Calculated properties

1. PbTe (P63/mmc): PET-OMat-S (machine-learned potential) lowest Γ-point phonon frequency excluding acoustic modes (imaginary reported as negative) 25.28 cm-1
2. La₂Hf₂O₅S₂ (I4/mmm, #139): DFT-HSE06 optical permittivity ε_opt 4.59, RI 2.14, double refraction 0.069, sub-bandgap reflectance 0.132, high-frequency polarizability α_∞ 25.4 Å³ per formula unit
3. LaTiO₃ (C2/m, #12): DFT-PBEsol formation enthalpy -3.27 eV per atom
4. BaSr2In9 (R-3m): DFT-r2SCAN ε_2^inter(0.5 eV) 132, ε_2^inter(0.75 eV) 79, ε_2^inter(1 eV) 53, ε_2^inter(1.25 eV) 39, ε_2^inter(1.5 eV) 28, ε_2^inter(2 eV) 19
5. SrLaFeSnO6 (Pc), at 300 K: r²SCAN+U lattice component of thermal conductivity (κ_l) 4.2 W m-1 K-1, phonon thermal conductivity of the isotopically pure crystal 4.2 W m-1 K-1, phonon thermal conductivity for a grain size of 100 nm 2.7 W m-1 K-1, thermal diffusivity α (lattice only) 1.6 mm²/s, volumetric heat capacity at constant volume 2.64 MJ/(m³ K), heat-capacity-weighted relative anharmonic linewidth (% of phonon frequency) 2.8
6. BaMn₂Al₉ (P6/mmm, #191): r²SCAN with spin–orbit coupling spin magnetization μ₀M 0.19 T
7. LuCoIr2B2 (Cmmm): DFT-r2SCAN size of the Co NMR quadrupolar coupling C_Q 13.1 MHz, highest zero-field quadrupole resonance frequency of the Co nuclei 2.75 MHz, asymmetry parameter of the electric field gradient at B 0.11
8. Mg₄NiRh (P4/mmm, #123): DFT-r2SCAN absorption cross section per unit volume of a small sphere in water from 400 to 700 nm 18 μm²/μm³, absorption cross section per unit volume of a small sphere in water from 700 to 1350 nm 6.1 μm²/μm³